We ran LDA on MnBi<sub>2</sub>GeTe<sub>5</sub> [P3m1] (remark: another spin order may be lower) and found that its magnetic moment is 4.98 μB/formula unit.

When Ni<sub>3</sub>Fe<sub>2</sub> [P4/mmm] is calculated with r²SCAN, the total magnetic moment per formula unit is 7.89 μB.

When VTi<sub>2</sub>HfO<sub>8</sub> [Cm] is calculated with PBEsol (remark: another spin order may be lower), the magnetic moment is 1.00 μB per formula unit.

When ReCdBa<sub>2</sub>O<sub>6</sub> [Fm-3m] is calculated with r²SCAN, the net magnetic moment is 1.0 μB/formula unit.